First-principles data

We ran WC on Cd substituting for In (next to 3 As and 1 P) in In2Ga3PAs4 in Cm (1 in 6) (remark: doubtful: it includes the strain energy of another functional's geometry) and found that its substitution energy is 0.69 eV. When the Cd(Sb) defect in Zr4Bi2Sb in No. 122 (sublattice concentration 1/4) is calculated with PET-OMat-S (machine-learned potential), the substitution energy is 1.74 eV. We ran TM on the Cl(Se) defect (site 1 of 2) in Pd3CuSe6 in No. 146 (sublattice concentration 1/24) (remark: doubtful: it includes the strain energy of another functional's geometry) and found that its substitution energy is -0.23 eV. When the Al(Fe) defect (next to 4 Fe, 2 Pd and 6 Pt) in Fe5Pt4Pd in No. 10 (sublattice concentration 1/20) is calculated with PET-OMat-S (machine-learned potential), the substitution energy is -1.54 eV. We ran r2SCAN meta-GGA on the Co(Ir) defect in IrSn in No. 164 (sublattice concentration 1/18) and found that its substitution energy is 0.89 eV. We ran r2SCAN meta-GGA on the Ge(Au) defect in A15 Ta3Au in No. 223 (sublattice concentration 1/8) and found that its substitution energy is -0.92 eV. When N substituting for O (3-fold site) in CoSO4 in Pnma (1 in 32) is calculated with DFT (PBEsol) (remark: not the ground state), the substitution energy is 3.09 eV. We ran HSE06 hybrid DFT on the Al(Pt) defect in Ca2Pt3Sn in No. 166 (sublattice concentration 1/12) and found that its substitution energy is 0.69 eV.